First-principles data

When CsCl-type CaCd is calculated with r2SCAN, the cell volume V (Z = 1) is 55.64 Å³. We ran r2SCAN+rVV10 on Ag3SbCl8 [C222] and found that its cell volume V (24 atoms) is 630.5 Å³. When monoclinic AuCe₂OP₂ [C2/m, monoclinic] is calculated with MACE-MPA-0 (machine-learned potential), the unit-cell volume (24 atoms) is 473.9 Å³. We ran r2SCAN on La2Co3Al9 [Cmcm] and found that its unit cell volume (56 atoms) is 927.9 Å³. When orthorhombic O₆PbSrTi₂ [Amm2, orthorhombic] is calculated with SevenNet-l3i5+D3(BJ) (machine-learned potential), the conventional cell volume is 247.2 Å³, the number of atoms in the cell is 20 and the volume per atom is 12.36 Å³. We ran vdW-DF3-opt2 on Nb3Te4S2 [C2/m] and found that its unit cell volume (Z = 2) is 434.2 Å³ and its volume per atom is 24.12 Å³. When Na2O [Pn-3m] is calculated with PET-OMat-S (machine-learned potential), the conventional cell volume (Z = 2) is 129.2 Å³. We ran HSE06 on trigonal P₂Ru₃ [P3̄m1, trigonal] and found that its volume of the unit cell is 67.30 Å³ and its number of atoms in the cell is 5. When rhombohedral AuPt₂Ru [R3̄m, rhombohedral] is calculated with r2SCAN, the unit-cell volume (hexagonal axes, Z = 3) is 185.0 Å³. When cubic Cs₂O₆RuSc [Fm3̄m, cubic] is calculated with r2SCAN, the cell volume is 560.9 Å³, the number of formula units Z is 4 and the volume per atom is 14.02 Å³. When rhombohedral MgS [R3m, rhombohedral] is calculated with r2SCAN, the unit-cell volume (hexagonal axes, 30 atoms) is 680.7 Å³ and the volume per atom is 22.69 Å³. When tetragonal NiV [P4/mmm, tetragonal] is calculated with r2SCAN, the volume of the conventional unit cell is 23.14 Å³, the number of formula units Z is 1 and the volume per atom is 11.57 Å³. When hexagonal PPaTc [P6₃/mmc, hexagonal] is calculated with r2SCAN+rVV10, the conventional cell volume (6 atoms) is 107.8 Å³. When α-Cl₆W is calculated with r2SCAN+D3(BJ), the unit cell volume (hexagonal axes, Z = 3) is 531.6 Å³. When triclinic C₂Ce₅Cl₉ [P1̄, triclinic] is calculated with r2SCAN+U, the conventional cell volume is 778.2 Å³ and the number of formula units Z is 2. We ran HSE06 on orthorhombic Al₆CoIr₂NbTi₂ [Amm2, orthorhombic] and found that its volume of the unit cell is 346.4 Å³, its number of atoms in the cell is 24 and its volume per atom is 14.43 Å³. We ran LDA on GeI2 [P-3m1] and found that its unit cell volume (Z = 3) is 299.5 Å³. When tetragonal CuF₂O₂Sr₂ [I4/mmm, tetragonal] is calculated with r2SCAN, the conventional cell volume (14 atoms) is 197.5 Å³ and the volume per atom is 14.11 Å³. We ran r2SCAN0 on Cs2Hf3O6(O2) [Immm] and found that its unit-cell volume (104 atoms) is 2191 Å³. We ran LDA on Pd2Ag2Zn [I4/mmm] and found that its unit-cell volume is 145.2 Å³, its number of atoms in the cell is 10 and its volume per atom is 14.52 Å³. When cubic Li₂PdSn [F4̄3m, cubic] is calculated with r2SCAN, the cell volume is 255.5 Å³ and the number of formula units Z is 4. We ran r2SCAN on trigonal NTi₆Y₂ [P3̄m1, trigonal] and found that its volume of the unit cell (9 atoms) is 170.4 Å³. When AuSiAs [Pca21] is calculated with r2SCAN, the cell volume V is 277.1 Å³ and the number of atoms in the cell is 12. We ran PET-OMAD-S+D3(BJ) (machine-learned potential) on monoclinic GeMg₂N₄Sn [Pc, monoclinic] and found that its cell volume V is 201.2 Å³ and its number of formula units Z is 2.